First-principles data

C₂₀H₂₂CuN₄O₈ (#2) by r2SCAN+rVV10 -> hole mass (at 15° from [011]) 2.0 m_e, hole mass (at 20° from [01−1]) 2.5 m_e, hole mass (at 6° from the normal to the bc plane) 20 m_e
ZnRuCl6 (C2/m) by r2SCAN+rVV10 -> hole mass (along [101]) 0.87 m_e